Simulation summary

formula & space group & system & method & remark & result \\
\hline
C1 Er1 F2 Ho1 & P3m1, trigonal & - & r²SCAN shifted to the HSE06 gap & 4f levels left out & computed absorption onset relative to the band gap 0.21 eV; absorption threshold for vertical transitions at α = 10 μm⁻¹ 2.29 eV; α$_{dir}$(589 nm) 0.00 per μm; ideal solar cell efficiency for a 0.5 μm thick absorber with direct absorption only 17.1 % \\
II-Ni$_{4}$Nb$_{2}$O$_{9}$ & - & 600 K & r²SCAN+U & - & median mean free path of heat carriers 16 nm; median group velocity of heat-carrying phonons 3.3 km s⁻¹; median relaxation time of heat-carrying phonons 4.7 ps \\